Calculated properties

| compound | symmetry | theory | calculated G0W0 band gap without excitonic effects [eV] |
|---|---|---|---|
| SrB<sub>4</sub>O<sub>7</sub> | Pmn2<sub>1</sub> | G0W0@r2SCAN, before the exciton | 10.81 |